Calculated properties

PET-OMat-S (machine-learned potential) gives rhombohedral Sc4Zn3Si (space group R-3m, #166) a unit cell volume (hexagonal axes) of 442.5 Å³ and a number of formula units Z of 3.

MS-PBEl gives rhombohedral CrMo4 (space group R-3m, #166) a volume of the conventional unit cell (hexagonal axes, Z = 3) of 222.4 Å³.

r²SCAN gives monoclinic Zn3(BO3)2 a unit cell volume of 979.4 Å³, a number of formula units Z of 8 and a volume per atom of 11.13 Å³.

MACE-MPA-0 (machine-learned potential) gives rhombohedral CaIn2ZrO6 (space group R32, #155) a cell volume V (hexagonal axes) of 405.0 Å³ and a number of atoms in the cell of 30.

r²SCAN predicts that Hf6NbIn5 (space group Cmmm) has a cell volume (Z = 2) of 508.1 Å³ and a volume per atom of 21.17 Å³.

GGA-PBEsol gives orthorhombic ordered In0.2Ga0.8P (space group Imm2, #44) a volume of the conventional unit cell of 421.6 Å³, a number of atoms in the cell of 20 and a volume per atom of 21.08 Å³.

B3PW91 gives tetragonal Cu2MgGeSe4 (space group I-42m, #121) a volume of the unit cell (Z = 2) of 368.1 Å³.

PET-MAD-S 1.6 (machine-learned potential) predicts that orthorhombic HfTa3Si4 (space group Pmm2, #25) (remark: doubtful: it relaxed to a cell whose proportions differ from the given one's by over 8%) has a unit cell volume (Z = 1) of 131.4 Å³ and a volume per atom of 16.43 Å³.

vdW-DF2 gives monoclinic Sn2Te2S (space group C2/m, #12) a unit cell volume (Z = 2) of 334.7 Å³.

r²SCAN predicts that trigonal Cs4La7Th5Ge10Se14 (space group P3m1, #156) has a conventional cell volume (40 atoms) of 1238 Å³.

GGA-PBEsol gives orthorhombic ordered NiGe0.5Si0.5 (space group Pmc2_1, #26) a volume of the conventional unit cell of 99.67 Å³ and a number of atoms in the cell of 8.

PET-OMat-S (machine-learned potential) predicts that orthorhombic TiSi (space group Cmmm, #65) has a cell volume V of 58.47 Å³ and a number of atoms in the cell of 4.

GGA-PBEsol predicts that orthorhombic Nb2TiC3 (space group Immm, #71) has a conventional cell volume (Z = 2) of 128.0 Å³.

GFN1-xTB (tight binding) predicts that monoclinic GeSi2N4 (space group P2_1/m, #11) has a unit-cell volume of 165.7 Å³ and a number of formula units Z of 2.

r²SCAN predicts that tetragonal PdAg3 (space group I4/mmm, #139) has a cell volume of 132.7 Å³, a number of formula units Z of 2 and a volume per atom of 16.59 Å³.

r²SCAN gives C11b Cr2Al (space group I4/mmm, #139) a unit-cell volume of 74.10 Å³ and a number of formula units Z of 2.

r²SCAN gives tetragonal Mg3Rh2Pd2Pb (space group P4/mmm, #123) a unit-cell volume of 129.3 Å³, a number of formula units Z of 1 and a volume per atom of 16.16 Å³.

r²SCAN predicts that hexagonal RbHg(CO3)F (space group P-6, #174) has a volume of the unit cell of 112.1 Å³ and a number of atoms in the cell of 7.

GGA-PBEsol gives TiHf2Si6 (space group C222) a cell volume of 273.5 Å³ and a number of atoms in the cell of 18.

GGA-PBEsol predicts that rosiaite-type SrSb2O6 has a cell volume V of 131.1 Å³ and a number of formula units Z of 1.

r²SCAN gives tetragonal CoGaGe (space group P4/nmm, #129) a unit cell volume (6 atoms) of 85.16 Å³.

GGA-PBE gives Cr2SbPSe6 (space group Pmn21) a unit-cell volume (Z = 2) of 482.8 Å³.

GGA-PBEsol gives tetragonal RhCoAl2 (space group P4/mmm, #123) a conventional cell volume (Z = 1) of 48.89 Å³.

AM05 predicts that tetragonal Zn3SnSe4 (space group I-42m, #121) has a unit-cell volume (Z = 2) of 413.4 Å³ and a volume per atom of 25.84 Å³.